DFT results

ZrTaRu2 (Fm-3m, #225)
functional: DFT (r2SCAN)
remark: the magnetic order is undecided
total magnetic moment: 0.33 μB per formula unit

CrNi3 (Pmmn, #59)
functional: DFT (r2SCAN)
remark: another spin order may be lower
total magnetic moment: 1.90 μB per formula unit

Hf2TiN3 (I4/mmm, #139)
functional: DFT (r2SCAN)
total magnetic moment: 0.00 μB per formula unit

AgCu2AsTe4 (I-4)
functional: r2SCAN+rVV10
total magnetic moment: 0.00 μB per formula unit

L12 Co3Pt
functional: DFT (r2SCAN)
total magnetic moment: 6.4 μB per formula unit

Cr8SnMo7F48 (R-3, #148)
functional: r2SCAN+U
remark: the magnetic order is undecided
total magnetic moment: 4.00 μB per formula unit

RbFeTe2 (C2/c, #15)
functional: r2SCAN+rVV10
total magnetic moment: 0.00 μB per formula unit

BiAs (Fm-3m, #225)
functional: r2SCAN+rVV10
total magnetic moment: 0.00 μB per formula unit

Fe3NiB2 (Fmm2, #42)
functional: vdW-DF
total magnetic moment: 6.36 μB per formula unit

Li8Sb2O8(O2) (Pc)
functional: DFT (r2SCAN)
total magnetic moment: 0.00 μB per formula unit

Sc2Co3PtAg2 (Fmmm, #69)
functional: r2SCAN+rVV10
remark: another spin order may be lower
total magnetic moment: 2.9 μB per formula unit

Sr2MgRuO6 (C2/m, #12)
functional: DFT (r2SCAN)
total magnetic moment: 2.0 μB per formula unit